DFT results

r2SCAN+rVV10 shifted to the HSE06 gap run on RbGd2CuSe4 (rubidium gadolinium copper selenide) (Cmcm, No. 63) finished: refractive index in the long-wavelength limit = 2.53, optical permittivity ε_opt = 6.38, refractive index n (λ = 589 nm) = 2.77, optical anisotropy Δn in the long-wavelength limit = 0.131, double refraction for 589 nm light = 0.195, optical absorption edge at 1 μm⁻¹ (direct transitions only) = 2.05 eV
r2SCAN+rVV10 shifted to the HSE06 gap run on In2AlAs3 (indium aluminum arsenide) (I-4m2, No. 119) finished: refractive index in the long-wavelength limit = 3.17, optical permittivity ε_opt = 10.0, refractive index n (λ = 589 nm) = 3.62, optical anisotropy Δn in the long-wavelength limit = 0.004, double refraction for 589 nm light = 0.033, optical absorption edge at 1 μm⁻¹ (direct transitions only) = 1.22 eV
r2SCAN shifted to the HSE06 gap run on Rb4HgF7 (rubidium mercury fluoride) (C2/m, No. 12) finished: refractive index in the long-wavelength limit = 1.60, optical permittivity ε_opt = 2.56, refractive index n (λ = 589 nm) = 1.11, optical anisotropy Δn in the long-wavelength limit = 0.179, double refraction for 589 nm light = 0.186, optical absorption edge at 1 μm⁻¹ (direct transitions only) = 1.83 eV
r2SCAN+rVV10 shifted to the HSE06 gap run on S (C222_1, No. 20) finished: refractive index in the long-wavelength limit = 2.39, optical permittivity ε_opt = 5.70, refractive index n (λ = 589 nm) = 2.58, optical anisotropy Δn in the long-wavelength limit = 0.494, double refraction for 589 nm light = 0.687, Abbe number Vd = 7.2; vs experimental value: S (orthorhombic, Fddd): refractive index 2.04 (at 589 nm); S (rhombic, Fddd): size of the birefringence 0.29 (at 589 nm)